DFT results

Within r2SCAN, NiPt3B2 (space group C2/m) is found to have a second-order elastic constant C11 of 315 GPa, a second-order elastic constant C12 of 243 GPa, a second-order elastic constant C13 of 177 GPa, a second-order elastic constant C22 of 309 GPa, a second-order elastic constant C23 of 173 GPa and a second-order elastic constant C33 of 420 GPa.